Computed values

Calculations on KRh2P2 [I4/mmm] with BEEF-vdW yield a cell volume V (Z = 2) of 206.5 Å³.
Calculations on Ba3GeO5 [I4/mcm] with rigid-ion Morse (force field) yield a volume of the unit cell of 635.0 Å³, a number of formula units Z of 4 and a volume per atom of 17.64 Å³.
Calculations on Hf2SnSiO8 [I-4m2] with SevenNet-0 (machine-learned potential) yield a unit cell volume of 292.0 Å³ and a number of formula units Z of 2.
With DFT (PBEsol), we obtain for MgTaNbO6 [P-42_1m] a unit cell volume of 204.8 Å³, a number of atoms in the cell of 18 and a volume per atom of 11.38 Å³.
With r2SCAN meta-GGA, we obtain for LiBO2 [C2/m] a cell volume V (8 atoms) of 77.52 Å³ and a volume per atom of 9.690 Å³.
With PET-OMAD-S (machine-learned potential), we obtain for Mg5STe4 [I-4m2] a cell volume V (20 atoms) of 616.2 Å³.
With r²SCAN+U, we obtain for Ag2FeSbO6 [P2_1/c] a volume of the unit cell of 231.2 Å³, a number of formula units Z of 2 and a volume per atom of 11.56 Å³.
With vdW-DF-cx, we obtain for K2EuGeSe5 [P2_1/c] a conventional cell volume of 1014 Å³ and a number of formula units Z of 4.
With DFT (PBE), we obtain for CsCl-type RuAl a cell volume (Z = 1) of 27.20 Å³.
With r²SCAN+rVV10, we obtain for VTe5 [Cmcm] a unit cell volume of 758.9 Å³ and a number of formula units Z of 4.
With r2SCAN meta-GGA, we obtain for Ca2RuCl6 [C2/m] a unit-cell volume (Z = 2) of 464.4 Å³.
With DFT (PBEsol), we obtain for ZrBeP [P4/nmm] a unit cell volume of 82.50 Å³, a number of atoms in the cell of 6 and a volume per atom of 13.75 Å³.